Calculated properties

r²SCAN gives SrCuIn5 [P4/nmm] a cell volume V (14 atoms) of 356.9 Å³ and a volume per atom of 25.49 Å³. LDA predicts that monoclinic W4S7Se [Pm] has a unit cell volume of 207.1 Å³, a number of formula units Z of 1 and a volume per atom of 17.26 Å³. PET-MAD-S 1.6 (machine-learned potential) gives orthorhombic YZnAl [Imm2] a volume of the unit cell (Z = 4) of 244.9 Å³. r2SCAN+rVV10 gives LiSi2As3 [Cmc21] a unit-cell volume (Z = 4) of 514.3 Å³. r2SCAN+rVV10 gives triclinic TlAuCl5 [P-1] a volume of the conventional unit cell of 396.3 Å³ and a number of atoms in the cell of 14. r2SCAN+rVV10 predicts that triclinic Si3H6S [P1] has a volume of the unit cell (Z = 1) of 152.8 Å³. PET-OMat-S (machine-learned potential) gives monoclinic ordered HgSe0.25S0.25Te0.5 [Pm] a unit cell volume (8 atoms) of 262.9 Å³. PET-MAD-S 1.6 (machine-learned potential) predicts that monoclinic InBAsSb [Pm] has a unit cell volume (8 atoms) of 182.9 Å³ and a volume per atom of 22.86 Å³.